| Formula | Space group | Case | Theory | Remark | Result |
|---|---|---|---|---|---|
| La₆SnSb₂Te₃ | C2/m | Mössbauer hyperfine parameters of 119Sn | r2SCAN+rVV10 | - | Sn Mössbauer isomer shift with respect to CaSnO₃ or SnO₂ 1.97 mm/s; tin quadrupole splitting Δ -0.12 mm/s; principal component of the electric field gradient at the tin site 1.31 ×10²¹ V/m²; asymmetry parameter of the electric field gradient at Sn 0.69 |
| ordered MnBr₀.₅Cl₂.₅ | Amm2 | - | r2SCAN+U+rVV10 | - | V/N 24.2 Å3/atom |
| PSiF7 | P-1 | - | rVV10 | - | lowest optical phonon frequency at Γ (imaginary shown as negative) 41.50 1/cm |
| TiO2-terminated cubic perovskite-type BaTiO₃(001)–Cr(110) interface | - | - | r2SCAN+rVV10 | this method failed a lab check: a work of adhesion's change between two substrates | separation work 2.21 J/m2; Wad (capped at 2γ_metal) 2.21 J/m2; θc 107 degrees |
| Sr₂As | I4/mmm | - | r2SCAN+rVV10 | - | energy of cohesion 3.38 eV atom⁻¹; density 4.29 g/cc |
| EuHf(BO3)2 | R-3 | - | DFT (r2SCAN) | - | Hf quadrupolar coupling magnitude 328 MHz; highest nuclear quadrupole resonance frequency of hafnium 70.3 MHz; principal component of the electric field gradient at the boron site 2.71 ×10²¹ V/m²; asymmetry parameter of the electric field gradient at B 0.00; B quadrupolar coupling magnitude 2.66 MHz; highest nuclear quadrupole resonance frequency of boron 1.33 MHz |
| Sr2ZnP2 | Cmc21 | - | hybrid DFT (HSE06) | - | ion-clamped dielectric constant 7.85; refraction index 2.80; birefringence Δn 0.067; optical reflectivity at photon energies below Eg 0.225; high-frequency polarizability α∞ 20.7 Å³ per formula unit |
| Ba₂GeS₃F₂ | Pnma | - | DFT (r2SCAN) | - | hole–LO-phonon Fröhlich coupling αh 4.00; hole polaron binding energy 139 meV; effective longitudinal optical phonon frequency 33 meV |